Calculated properties

Compound & Symmetry & Case & Method & Valence band maximum below the vacuum level [eV] \\
\hline
trigonal Rb$_2$NaIrBr$_6$ & P$\bar{3}$m1, #164 & (10$\bar{1}$0) facet, 12.7 Å thin film & r2SCAN & 5.16 \\